First-principles data

Formula; System; Theory; Pairing energy (positive = bound) for Ba_Hf²⁻ + Ti_Hf⁰ ⇌ (Ba_Hf-Ti_Hf)²⁻ [eV]; Pairing energy (positive = bound) for Ba_Hf²⁻ + Ti_Hf⁻ ⇌ (Ba_Hf-Ti_Hf)³⁻ [eV]
m-hafnium dioxide; Ti_Hf–Ba_Hf complex; DFT (r2SCAN); 0.73; 0.04